Calculated properties

When the (0 0 1) surface plane of AgP₁₅ in P1̄, No. 2 (top layer P, then 2 P, 2 P, P and P) is calculated with r2SCAN+rVV10, the cleavage energy is 25.8 meV/Å² and the tensile surface stress averaged over directions is 0.3 N/m.